DD-r2SCANH predicts that the Pb_Mg defect in rhombohedral magnesium cyanamide (MgCN₂) (R3̄m) (12.5% Pb) has a calculated largest energy gap near the Fermi level of 5.068 eV and a calculated occupied-unoccupied gap of 5.068 eV.

r²SCAN gives tetragonal intermetallic Mg₂CoRh₉ (P4/mmm) a N(E_F) of 0.91 per eV per atom.

SCAN gives hexagonal intermetallic BaBi (P6₃/mmc) (remark: doubtful: it includes the strain energy of another functional's geometry) an E_f of -1.01 eV atom⁻¹.

MACE-MPA-0 (machine-learned potential) gives orthorhombic TiRuIr₂O₈ (titanium ruthenium iridium oxide) (Imm2) a VRH shear modulus G of 69.86 GPa, a Young's modulus (Voigt–Reuss–Hill average) of 191.2 GPa, a highest Gamma-point phonon wavenumber of the calculated cell of 678.9 1/cm, a ΔH_mix relative to RuIrO₄ (I41md) and TiIrO₄ (I41md) of 27.32 meV per atom, a Poisson's ratio (Hill) of 0.368 and a v_L (polycrystal) of 6.340 km/s.

r²SCAN gives tetragonal intermetallic Ti₅MoZn₂ (I4/mmm) a worst-axis ρ_0λ of 24.4 ×10⁻¹⁶ Ω m² and a spin polarization of the current of 22 %.

PBEsol+DMFT predicts that rhombohedral CsCrTe₂ (cesium chromium telluride) (R3m) (+1% biaxial strain in the (0001) plane) has a largest screened d-shell local moment in the paramagnetic phase of 3.416 μ_B and a largest instantaneous d-shell moment m_inst of 3.610 μ_B.

r2SCAN+rVV10 gives monoclinic KEuGeSe₄ (P2₁/m) a closest Ge–Se contact distance of 2.31 angstrom, a closest Eu–Se contact distance of 3.02 angstrom and a closest K–Se contact distance of 3.32 angstrom.

r²SCAN predicts that orthorhombic intermetallic V₁₂WAl₃ (Pmmm) has a net spin moment of 0.00 μB per atom.

r2SCAN+rVV10 gives tetragonal Tl₂TeAt₄ (I4/mmm) an electric field gradient (EFG) V_zz at thallium nuclei of -0.74 ×10²¹ V/m², a η of the EFG at Tl of 0.00, an electric field gradient (EFG) V_zz at tellurium nuclei of -127 ×10²¹ V/m², a η of the EFG at Te of 0.00, an electric field gradient (EFG) V_zz at astatine nuclei of 99.2 ×10²¹ V/m² and a η of the EFG at At of 0.36.

PBEsol+DMFT gives S substituting for N in TaNbN2 (P-3m1) (25% S) a largest screened d-shell local moment in the paramagnetic phase of 0.101 μ_B and a largest instantaneous d-shell moment m_inst of 1.641 μ_B.

r2SCAN+SOC predicts that CB electrons in tetragonal SrLa₂Ta₂N₆ (strontium lanthanum tantalum nitride) (I4/mmm) (remark: The undoped crystal's own electrons and holes change the coefficient by 10 μV/K or more up to 10¹⁹ per cm³ at 600 K and up to 10²⁰ at 900 K, and the second set's often at heavier doping and lower temperature too. Those values hang on the gap, and on giving electrons and holes the same relaxation time. r2SCAN usually makes a gap too narrow. HSE06 gives these bands a gap of 0.84 eV) has a Seebeck coefficient at 600 K and a carrier concentration of 1e+18 cm⁻³ of -216 μV/K, a Seebeck coefficient at 600 K and a carrier concentration of 1e+19 cm⁻³ of -353 μV/K, a Seebeck coefficient at 600 K and a carrier concentration of 1e+20 cm⁻³ of -219 μV/K and a Seebeck coefficient at 600 K and a carrier concentration of 1e+21 cm⁻³ of -62 μV/K.

r2SCAN+U shifted to the HSE06 gap predicts that monoclinic Ca₃Fe₂Si₄O₁₄ (C2/c) has an index of refraction at 589 nm along a principal axis tilted 22° from a of 1.78, a real part of the refractive index for E ∥ b at 589 nm of 1.80 and a RI at 589 nm (11° from the c axis) of 1.87.

r2SCAN+rVV10 predicts that C22H34Cu2I2O4S4 (C2/m) has a K/G of 1.77, a longitudinal wave speed c_L of 3.41 km/s, a speed of sound (transverse waves) of 1.94 km/s, a mean acoustic wave velocity of 2.15 km/s, a Debye temperature of 298 K and a theoretical minimum κ_L of 0.87 W m⁻¹ K⁻¹.

HSE06+SOC predicts that Al2SbAs (P-4m2) has an a-axis electrical conductivity per relaxation time σ/τ of the undoped material at 600 K of 3.8e-05 ×10¹⁸ per Ω m s, an a-axis electrical conductivity per relaxation time σ/τ of the undoped material at 900 K of 0.0032 ×10¹⁸ per Ω m s, an intrinsic σ/τ along c at 600 K of 2.8e-05 ×10¹⁸ per Ω m s and an intrinsic σ/τ along c at 900 K of 0.0024 ×10¹⁸ per Ω m s.

r²SCAN predicts that LaRuCu (Imma) has a size of the Ru NMR quadrupolar coupling C_Q of 59.1 MHz, a maximum ruthenium nuclear quadrupole resonance (NQR) frequency of 17.3 MHz, an electric field gradient (EFG) V_zz at copper nuclei of -5.64 ×10²¹ V/m², a η of the EFG at Cu of 0.11, a size of the Cu NMR quadrupolar coupling C_Q of 30.0 MHz and a maximum copper nuclear quadrupole resonance (NQR) frequency of 15.0 MHz.

BLYP predicts that the (101̄1) hexagonal intermetallic LaV₆Sn₆ surface (P6/mmm) (12.7 Å film) has an E_vac − E_F of 3.78 eV.